Computed values

HgTcBr4 in P-1 by r²SCAN+rVV10 => NN Tc–Tc separation 2.13 Å, NN Tc–Br separation 2.49 Å, NN Hg–Br separation 2.68 Å
P63/mmc Ti3SiC2(0001) on F-43m BAs(110) by r²SCAN+rVV10 (remark: this method failed a lab check: work of separation) => work of separation per unit area 3.62 J/m²
γ-iron oxyhydroxide in Cmc2₁ by r²SCAN+U+rVV10 shifted to the HSE06 gap => na(589 nm) 2.07, refractive index n along [010] at λ = 589 nm 1.99, index of refraction for c-polarized light (589 nm) 2.33; vs observed: refractive index = 2.2 (lepidocrocite, γ, at 589 nm, middle principal value), refractive index = 2.51 (lepidocrocite, γ, at 589 nm, greatest principal value)
chloroaniline in P2₁/m by vdW-DF2 => calculated minimum direct band gap 3.774 eV
SrLuCuS3 in Cmcm, Sr on Lu's site, in the growth that favours it most by r²SCAN with HSE06 band edges => formation energy with the Fermi level at midgap 0.36 eV
Rb₂LiInF₆ in Fm3̄m by r²SCAN shifted to the HSE06 gap => direct absorption onset at α = 10 μm⁻¹ 8.33 eV, direct absorption coefficient at 589 nm 0.00 per μm, ideal solar cell efficiency for a 0.5 μm thick absorber with direct absorption only 0.0 %
α-bismuth oxide by r²SCAN shifted to the HSE06 gap => direct absorption onset at α = 1 μm⁻¹ 3.62 eV, calculated absorption onset energy minus bandgap 0.26 eV, direct absorption onset at α = 10 μm⁻¹ 3.85 eV, direct absorption coefficient at 589 nm 0.00 per μm, ideal solar cell efficiency for a 0.5 μm thick absorber with direct absorption only 0.8 %
Ni2HfSn in P63/mmc by r2SCAN => Ni-site Vzz -2.63 ×10²¹ V/m², EFG asymmetry parameter η at the Ni site 0.00, abs(CQ) for Ni 10.3 MHz, highest Ni NQR frequency 5.15 MHz, Hf-site Vzz -13.1 ×10²¹ V/m², EFG asymmetry parameter η at the Hf site 0.00